First-principles data

Formula, Symmetry, System, Functional, Isotropic Migdal–Eliashberg critical temperature [K]
technetium silicide Tc5Si3, P4/mmm, spin-orbit: if heavy, isotropic Eliashberg theory in r2SCAN, 1.8
TiNb3Zn, I4mm, spin-orbit: if heavy, isotropic Eliashberg theory in r2SCAN, 10.2